{"compound": "half-Heusler NiSbSc", "space_group": "F-43m, #216", "system": "H interstitial (H_{i})", "method": "r2SCAN with HSE06 band edges", "remark": "further charges may be stable", "(+/−) transition level above the valence band [eV]": 0.33, "(+/−) transition level below the conduction band [eV]": 0.06}
{"compound": "ordered CdTe0.5Se0.25S0.25", "space_group": "I-42m, #121", "system": "missing Cd atom (v_{Cd})", "method": "DD-RSH-CAM", "(2+/0) transition level above the valence band [eV]": 0.45, "(2+/0) transition level below the conduction band [eV]": 1.31, "acceptor ionization energy (0/−) [eV]": 0.94, "(0/−) acceptor level below the conduction band [eV]": 0.82, "(−/2−) double acceptor level above the valence band [eV]": 1.09, "(−/2−) double acceptor level below the conduction band [eV]": 0.67}
{"compound": "Co2Ni", "space_group": "C2/m, #12", "method": "r2SCAN + SOC", "orbital magnetic moment of nickel with spins along the b axis [μB]": 0.038}
{"compound": "Yb2S3", "space_group": "R-3c", "method": "r2SCAN meta-GGA", "interband contribution to ε2 at 3 eV": 0.31, "interband contribution to ε2 at 5 eV": 6.1}
{"compound": "Fe7Pd6", "space_group": "Pbam, #55", "method": "r2SCAN meta-GGA", "Bader partial charge averaged over Fe sites [e]": 0.34, "Bader partial charge averaged over Pd sites [e]": -0.40}
{"compound": "Ba3Ho2P4S16", "space_group": "Pbcn, #60", "method": "HSE06 hybrid DFT", "remark": "4f levels left out", "calculated bandgap energy [eV]": 3.46}
{"compound": "La3Mg4Y", "space_group": "P4/mmm, #123", "method": "r2SCAN meta-GGA", "EFG tensor eigenvalue Vzz for Y [×10²¹ V/m²]": 1.76, "EFG asymmetry parameter η at the Y site": 0.00}
{"compound": "Ga3LaY", "space_group": "Cmcm, #63", "method": "r2SCAN meta-GGA", "La 5d contribution to N(EF) in states per eV per La atom": 0.66, "La 4f contribution to N(EF) in states per eV per La atom": 0.045, "Y 4d contribution to N(EF) in states per eV per Y atom": 0.68, "Ga 4s contribution to N(EF) in states per eV per Ga atom": 0.008, "Ga 4p contribution to N(EF) in states per eV per Ga atom": 0.16}
{"compound": "AgAu4Ga2La", "space_group": "R-3m, #166", "method": "r2SCAN meta-GGA", "Bader partial charge averaged over La sites [e]": 1.73, "Bader partial charge averaged over Ag sites [e]": 0.18, "Bader partial charge averaged over Au sites [e]": -0.74, "Bader partial charge averaged over Ga sites [e]": 0.53}
{"compound": "Fe4IrAl5", "system": "(110) film, about 8 Å thick, with Zn for the outermost Al", "method": "HSE06 hybrid DFT", "magnetization M [μ_B/atom]": 1.10}
{"compound": "Al3Y2", "space_group": "Cmcm, #63", "method": "DFT (PBEsol)", "θD from elastic constants [K]": 428.6}
{"compound": "ordered Hf0.25Zr0.25Ti1.5Mn", "space_group": "I4/mmm, #139", "system": "at 15 GPa", "method": "DFT (PBEsol)", "cell volume per atom [Å^3/atom]": 13.6}